Within HSE12, monoclinic Cs2SrZn2Se2S2 (C2/m) (remark: doubtful: it includes the strain energy of another functional's geometry) is found to have a ΔH_mix relative to Cs2SrZn2Se4 (C2/m) and Cs2SrZn2S4 (C2/m) of -5.570 meV atom⁻¹.